DFT results

- Br$_{2}$Cl$_{2}$In$_{2}$Pb in C2/m: r2SCAN+rVV10 E$_{form}$ -1.0 eV atom⁻¹
- Rh5Pd in Cmmm: DFT-r2SCAN real permittivity ε′ at 633 nm -37, dielectric loss factor ε″ at 633 nm wavelength 30